r2SCAN run on Rb3RhF6 (R-3) finished: cell volume (hexagonal axes) = 562.1 Å³, number of formula units Z = 3
MACE-MPA-0 (machine-learned potential) run on CaCdO2 (P4/mmm) finished: unit cell volume = 58.53 Å³, number of atoms in the cell = 4
WC run on HgSbOSe (C2) finished: volume of the conventional unit cell (Z = 4) = 331.5 Å³, volume per atom = 20.72 Å³
r2SCAN run on Ag2ClBr (Fmm2) finished: volume of the conventional unit cell = 1005 Å³, number of formula units Z = 8